Calculated properties

Formula, Symmetry, Method, Computed bandgap [eV]
In₄MnZnSe₈, P4̄, r2SCAN+rVV10, 1.4